ScZrCu4Ga2 in P-6m2
functional: HSEsol
theoretical band-gap energy: 0.00 eV

CaHgSi in No. 63
functional: HSE06
theoretical band-gap energy: 0.00 eV

Al2S3 in No. 109
functional: HSE06
theoretical band-gap energy: 4.26 eV
experiment: Al2S3 (P61): band gap 4.1 eV

InAl4PAs4 in Cm, (010) surface, 4.0 Å film
functional: HSE06
theoretical band-gap energy: 2.63 eV

BiInTaO6 in No. 102
functional: HSE06
theoretical band-gap energy: 0.00 eV

RbHgBrCl2 in No. 63
functional: HSE06
theoretical band-gap energy: 2.87 eV

Mo3Al4B2 in No. 65
functional: r2SCAN
theoretical band-gap energy: 0.00 eV

CsCuFe2Se4 in Ccc2
functional: HSE06
theoretical band-gap energy: 1.97 eV

RbYVBr6 in P-31c
functional: r2SCAN+U+rVV10
theoretical band-gap energy: 3.17 eV

Mg3GaN in No. 221
functional: r2SCAN
theoretical band-gap energy: 0.00 eV

KLiRu2O8 in No. 12
functional: r2SCAN
theoretical band-gap energy: 0.00 eV

AlPoCl in No. 58
functional: HSE06
theoretical band-gap energy: 3.03 eV

ordered Sn0.125Si0.375Ge0.5 in No. 6
functional: MS-B86bl
theoretical band-gap energy: 0.59 eV

K4AuBr3 in No. 65
functional: HSE06
theoretical band-gap energy: 3.77 eV

Ba4PI4Br in C2/m, -1.6% biaxial strain in the (100) plane
functional: r2SCAN
theoretical band-gap energy: 1.89 eV

C18H16O4S2 in No. 14
functional: HSE06+D3
theoretical band-gap energy: 3.54 eV